First-principles data

Tl3Cd2VF9 (space group P-3m1) | r2SCAN+U | energy above the convex hull: 23 meV/atom | density: 7.21 g/cm³ | SOC-corrected formation energy: -2.338 eV/atom
Cs2CdSnBr6 (space group Fm-3m) | WC | calculated lowest direct bandgap: 1.890 eV
La2Rh4NiPdB2 (space group I4/mmm) | MACE-MPA-0 (machine-learned potential) | lowest q = 0 optical phonon frequency ν_opt (minus sign if imaginary): 33.98 cm-1
Ta8CoSi3 (space group P422) | DFT-PBEsol | density: 14.04 g/cm³ | signed distance to the hull of all other phases (positive above): -11 meV/atom | density of states at the Fermi energy: 0.87 per eV per atom